Simulation summary

Calculations on K2NdErTe4 (P2/m) with r2SCAN+rVV10 yield a hole effective mass along the a axis of 0.38 m0, a b-axis hole effective mass of 0.38 m0 and an effective mass of holes along c* of 2.1 m0.
Calculations on C14H14N2O6Sn (C2/c) with r2SCAN+rVV10 yield a b-axis hole effective mass of 17 m0 and a hole eff. mass (5° from ab-plane normal) of 34 m0.
Calculations on Pr2Mo4O15 (P-1) with r²SCAN yield a hole mass 4° off [1−10] of 7.7 m0, a hole eff. mass (11° from ab-plane normal) of 27 m0 and a hole mass 11° off [110] of 30 m0.
Calculations on FeRhF6 (R-3) with r2SCAN+U yield a valence-band hole effective mass within the ab plane of 11 m0 and a m_h* along c of 6.1 m0.
With r2SCAN+rVV10, we obtain for Cs4La3PuTe8 (R-3m) a valence-band hole effective mass within the ab plane of 4.8 m0 and a m_h* along c of 27 m0.
Calculations on Pb2PaVO6 (P21/c) with r²SCAN yield a b-axis hole effective mass of 11 m0, a hole effective mass at 2° from the a axis of 13 m0 and a hole eff. mass (2° from ab-plane normal) of 37 m0.
Calculations on GaVO3 (Cmcm) with r2SCAN+U yield a hole effective mass along the a axis of 3.1 m0, a b-axis hole effective mass of 4.1 m0 and a m_h* along c of 5.9 m0.
Calculations on YMnInS3 (Pnma) with r2SCAN+rVV10 yield a hole effective mass along the a axis of 0.89 m0, a b-axis hole effective mass of 1.0 m0 and a m_h* along c of 1.7 m0.
Calculations on Rb3Ag2Cl5 (Immm) with r2SCAN+rVV10 yield a b-axis hole effective mass of 0.54 m0, a hole effective mass along the a axis of 8.1 m0 and a m_h* along c of 42 m0.
Calculations on Er3BeCrS7 (P63) with r²SCAN yield a valence-band hole effective mass within the ab plane of 1.1 m0 and a m_h* along c of 0.71 m0.
Calculations on Ag2HgI4 (P-42m) with r2SCAN+rVV10 yield a valence-band hole effective mass within the ab plane of 1.1 m0 and a m_h* along c of 1.2 m0.
Calculations on CoP4O12 (P-1) with r2SCAN+U yield a hole mass 26° off [111] of 1.9 m0, a hole mass 15° off [10−1] of 6.5 m0 and a hole mass 17° off [1−10] of 16 m0.
With r2SCAN+U, we obtain for Ba2CoNbO6 (I4/mmm) a valence-band hole effective mass within the ab plane of 1.7 m0 and a m_h* along c of 0.82 m0.
With r²SCAN, we obtain for CdNbO3F (P21/m) a hole eff. mass (9° from ab-plane normal) of 3.5 m0, a b-axis hole effective mass of 4.6 m0 and a hole effective mass at 9° from the a axis of 7.0 m0.
Calculations on ordered Ba0.25Ca0.75S (P4/mmm) with r2SCAN+rVV10 yield a valence-band hole effective mass within the ab plane of 0.53 m0 and a m_h* along c of 9.9 m0.
Calculations on C21H14NOP (P21) with r2SCAN+rVV10 yield a b-axis hole effective mass of 5.9 m0, a hole effective mass perpendicular to the bc plane of 9.5 m0 and a m_h* along c of 13 m0.
With r2SCAN+rVV10, we obtain for SbSe2 (C2/m) a b-axis hole effective mass of 0.27 m0, a hole eff. mass (7° from ab-plane normal) of 0.47 m0 and a hole effective mass at 7° from the a axis of 2.0 m0.
With r2SCAN+rVV10, we obtain for CsRbGeSe3 (C2/m) a b-axis hole effective mass of 1.4 m0, a hole eff. mass (2° from ab-plane normal) of 2.5 m0 and a hole effective mass at 2° from the a axis of 4.9 m0.
Calculations on PdO2 (R-3m) with r2SCAN+rVV10 yield a valence-band hole effective mass within the ab plane of 3.4 m0 and a m_h* along c of 12 m0.
Calculations on Ba2CuF6 (Cmce) with r²SCAN yield a m_h* along c of 5.2 m0 and a b-axis hole effective mass of 5.5 m0.
With r2SCAN+rVV10, we obtain for RbPbPS4 (P212121) a b-axis hole effective mass of 1.8 m0, a hole effective mass along the a axis of 4.0 m0 and a m_h* along c of 37 m0.
With r²SCAN, we obtain for Ca5MgS6 (C2/m) an effective mass of holes in the [101] direction of 0.95 m0, a b-axis hole effective mass of 0.96 m0 and an effective mass of holes in the [10−1] direction of 0.99 m0.
Calculations on LaBi3Ni4O12 (P1) with r2SCAN+U yield a hole mass 24° off [01−1] of 6.2 m0, a hole mass 10° off [1−1−1] of 7.2 m0 and a m_h at 23° to the (100) plane normal of 11 m0.
With r²SCAN, we obtain for NaAcP2S6 (P-1) a hole mass 20° off [11−1] of 1.4 m0, a hole mass 9° off [101] of 3.1 m0 and a hole mass 22° off [1−10] of 7.5 m0.
With r2SCAN+rVV10, we obtain for Th2CCl3 (C2/m) a b-axis hole effective mass of 0.81 m0.
Calculations on CaPmReN4 (P21/m) with r²SCAN yield a b-axis hole effective mass of 0.64 m0, a m_h* (3° from c) of 2.1 m0 and a m_h at 3° to the (100) plane normal of 16 m0.
Calculations on Ce2Cu2O2TeSe (P4mm) with r²SCAN yield a valence-band hole effective mass within the ab plane of 10 m0 and a m_h* along c of 28 m0.
Calculations on ordered Rb0.5K0.5YbP (P4mm) with r2SCAN+rVV10 yield a valence-band hole effective mass within the ab plane of 43 m0.
Calculations on BaBeTh2N4 (Cmcm) with r²SCAN yield a hole effective mass along the a axis of 0.94 m0, a b-axis hole effective mass of 2.8 m0 and a m_h* along c of 6.7 m0.
Calculations on NaBa3Nd3Si6O20 (Ama2) with r²SCAN yield a m_h* along c of 5.1 m0.
With r²SCAN, we obtain for Na3Sm2YS6 (C2/m) a hole eff. mass (9° from ab-plane normal) of 1.3 m0 and a hole effective mass perpendicular to that direction of 1.3 m0.
With r2SCAN+rVV10, we obtain for C20H12Cd3N2O12 (P-1) a hole effective mass at 3° from the a axis of 2.2 m0 and a m_h* (11° from c) of 28 m0.